With HSE06+D3, we obtain for ordered Sc2Se0.5S0.5Te2 [Pm] a cell volume per atom of 28.3 A^3/atom.

With r²SCAN, we obtain for Sc<sub>3</sub>Se<sub>4</sub> [C2/m] an elastic constant C<sub>44</sub> of 38.7 GPa, an elastic constant C<sub>55</sub> of 41.6 GPa, an elastic constant C<sub>66</sub> of 49.5 GPa, an elastic constant C<sub>15</sub> of 4.7 GPa, an elastic constant C<sub>25</sub> of -5.1 GPa and an elastic constant C<sub>35</sub> of 18.4 GPa.

Calculations on La<sub>2</sub>WO<sub>6</sub> [P2<sub>1</sub>2<sub>1</sub>2<sub>1</sub>] (at 300 kelvin) with r²SCAN yield a median mean free path of heat-carrying phonons of 36 nm, a κ-weighted median phonon speed of 2.3 km s⁻¹ and a median lifetime of heat-carrying phonons of 14 ps.

Calculations on La<sub>2</sub>GaNiO<sub>6</sub> [R-3] with r²SCAN yield a net magnetic moment μ of 0.10 Bohr magnetons per atom.

Calculations on an O self-interstitial in α-silver gallate [R-3m] (μ<sub>i</sub> fixed by the host's decomposition phases) with r2SCAN with HSE06 band edges yield an E<sub>f</sub>(q = 0, E<sub>F</sub> = E<sub>VBM</sub>) of 3.16 eV, an E<sub>f</sub>(q = -1, E<sub>F</sub> = E<sub>VBM</sub>) of 5.04 eV and an E<sub>f</sub>(q = -2, E<sub>F</sub> = E<sub>VBM</sub>) of 7.15 eV.

With r²SCAN, we obtain for YZr<sub>2</sub>Cu [Immm] an EFG tensor eigenvalue V<sub>zz</sub> for Cu of 1.05 ×10²¹ V/m², a Cu quadrupolar asymmetry parameter η<sub>Q</sub> of 0.07, an abs(C<sub>Q</sub>) for Cu of 5.60 MHz and a max. NQR freq. (Cu) of 2.80 MHz.

With r2SCAN+rVV10, we obtain for C12H16N6O20Zn [P-1] an EFG tensor eigenvalue V<sub>zz</sub> for Zn of -3.62 ×10²¹ V/m², a Zn quadrupolar asymmetry parameter η<sub>Q</sub> of 0.58, an abs(C<sub>Q</sub>) for Zn of 10.7 MHz and a max. NQR freq. (Zn) of 3.02 MHz.

Calculations on LaGeSi [I-4m2] with r²SCAN yield an occupation n_5d per La atom of 2.2, an E<sub>F</sub>-referenced center of mass of the occupied La 5d partial DOS of -2.59 eV, an occupation n_4f per La atom of 0.2, an E<sub>F</sub>-referenced center of mass of the occupied La 4f partial DOS of -1.49 eV, an occupation n_4s per Ge atom of 1.4 and an E<sub>F</sub>-referenced center of mass of the occupied Ge 4s partial DOS of -8.72 eV.